According to r²SCAN with HSE06 band edges, P<sub>S</sub> in 3R β-CuSCN (space group R3m, #160) (in equilibrium with the competing phases the host would decompose into) has a defect formation energy of the +1 charge state for E<sub>F</sub> at the valence band edge of 2.43 eV, a defect formation energy of the 0 charge state for E<sub>F</sub> at the valence band edge of 1.46 eV and a defect formation energy of the -1 charge state for E<sub>F</sub> at the valence band edge of 2.62 eV. At the r²SCAN+rVV10 with HSE06 band edges level, La<sub>Ca</sub> in BaCaZnP<sub>2</sub> (space group Cmc2<sub>1</sub>, #36) (at the defect's most favorable μ limit) shows a defect formation energy of the +1 charge state for E<sub>F</sub> at the valence band edge of -0.44 eV and a defect formation energy of the 0 charge state for E<sub>F</sub> at the valence band edge of 0.74 eV. At the r²SCAN with HSE06 band edges level, Al on Zn's site in CuZn2AlS4 (space group I-42m) (in the growth that favours it most) shows a defect formation energy of the +1 charge state for E<sub>F</sub> at the valence band edge of -1.12 eV and a defect formation energy of the -1 charge state for E<sub>F</sub> at the valence band edge of 4.71 eV. According to r²SCAN with HSE06 band edges, Mg<sub>Cu</sub> in La<sub>3</sub>CuGeS<sub>7</sub> (space group P6<sub>3</sub>, #173) (at the defect's most favorable μ limit) has a defect formation energy of the +1 charge state for E<sub>F</sub> at the valence band edge of -0.81 eV and a defect formation energy of the -1 charge state for E<sub>F</sub> at the valence band edge of 4.04 eV. According to r²SCAN+rVV10 with HSE06 band edges, Si vacancy in BaGeSiS4 (space group P21/m) (in the growth that favours it most) has a defect formation energy of the +2 charge state for E<sub>F</sub> at the valence band edge of 1.18 eV, a defect formation energy of the +1 charge state for E<sub>F</sub> at the valence band edge of 1.75 eV, a defect formation energy of the 0 charge state for E<sub>F</sub> at the valence band edge of 2.40 eV, a defect formation energy of the -1 charge state for E<sub>F</sub> at the valence band edge of 4.33 eV, a defect formation energy of the -2 charge state for E<sub>F</sub> at the valence band edge of 5.94 eV and a defect formation energy of the -3 charge state for E<sub>F</sub> at the valence band edge of 8.73 eV. According to r²SCAN with HSE06 band edges, Mg<sub>Cu</sub> in wurtz-stannite Cu<sub>2</sub>CdSiSe<sub>4</sub> (at the defect's most favorable μ limit) (remark: further charges may be stable) has a defect formation energy of the +1 charge state for E<sub>F</sub> at the valence band edge of -0.08 eV and a defect formation energy of the 0 charge state for E<sub>F</sub> at the valence band edge of 1.47 eV. At the r²SCAN+rVV10 with HSE06 band edges level, As<sub>S</sub> in MgPSeS<sub>2</sub> (space group C2/m, #12) (at the defect's most favorable μ limit) shows a defect formation energy of the +1 charge state for E<sub>F</sub> at the valence band edge of 0.98 eV, a defect formation energy of the 0 charge state for E<sub>F</sub> at the valence band edge of 1.65 eV and a defect formation energy of the -1 charge state for E<sub>F</sub> at the valence band edge of 3.34 eV. At the r²SCAN with HSE06 band edges level, F on O's site in Zn4O(AsO4)2 (space group P21/c) (site 4e at 0.49 0.17 0.01, in the growth that favours it most) (remark: further charges may be stable) shows a defect formation energy of the +1 charge state for E<sub>F</sub> at the valence band edge of -2.14 eV.